With DFT-LDA, we obtain for LaCaAuAg (F-43m) a ΔH_f of -0.57 eV/atom.
With r²SCAN, we obtain for the Y-Nb-Rh-Bi compound YNbRh2Bi2 (#31) (T = 600 K) a lattice thermal conductivity (k_L) of 2.9 W m⁻¹ K⁻¹, an isotope-pure lattice thermal conductivity (LTC) of 2.9 W m⁻¹ K⁻¹, a lattice thermal conductivity of a polycrystal with 100 nm grains of 2.0 W m⁻¹ K⁻¹, a lattice contribution to the thermal diffusivity of 1.6 mm²/s, a C_V per unit volume of 1.83 MJ/(m³ K) and a heat-capacity-weighted anharmonic linewidth (% of frequency) of 1.5.